Computed values

- NiSn2Bi in No. 11: GGA-PBEsol unit cell volume 177.1 Å³, number of atoms in the cell 8
- HfMoSb4 in No. 8: LDA unit cell volume (Z = 2) 263.0 Å³, volume per atom 21.92 Å³
- ordered PbTe0.5S0.25Se0.25 in No. 8: r²SCAN (remark: doubtful: it relaxed to a cell whose proportions differ from the given one's by over 8%) unit cell volume 601.2 Å³, number of atoms in the cell 16, volume per atom 37.57 Å³
- Mg2SiTe4 in No. 121: PET-MAD-S 1.6+D3(BJ) (machine-learned potential) unit cell volume 472.1 Å³, number of atoms in the cell 14
- TiNb2MoN4 in No. 164: PET-OMat-S (machine-learned potential) unit cell volume 84.36 Å³, number of formula units Z 1
- MgPbSSe in No. 12: r2SCAN+rVV10+SOC unit cell volume (Z = 4) 369.5 Å³
- cubic BaF2 in Fm-3m: RPBE unit cell volume 255.2 Å³, number of formula units Z 4
- Sc4PdPtCu2 in No. 166: r²SCAN unit cell volume (hexagonal axes, 24 atoms) 416.9 Å³, volume per atom 17.37 Å³
- LiFeSi2O6 in No. 4: r2SCAN+U unit cell volume 1466 Å³, number of formula units Z 8, volume per atom 18.33 Å³
- CrNi5 in No. 65: r²SCAN (remark: doubtful) unit cell volume 130.0 Å³, number of formula units Z 2, volume per atom 10.83 Å³
- CuAuWTe4 in No. 11: r²SCAN unit cell volume 388.1 Å³, number of formula units Z 2
- Sn2Si in No. 164: MACE-MPA-0 (machine-learned potential) unit cell volume (Z = 2) 180.4 Å³
- GeSb2Se2Te2 in No. 166: HSE unit cell volume (hexagonal axes) 566.7 Å³, number of formula units Z 3
- monoclinic InSe: rev-vdW-DF2 unit cell volume (8 atoms) 213.7 Å³
- NaBO2 in I-42d: LDA unit cell volume (Z = 4) 131.3 Å³
- SbSe2 in No. 12: PET-MAD-S 1.6+D3(BJ) (machine-learned potential) unit cell volume (Z = 8) 662.5 Å³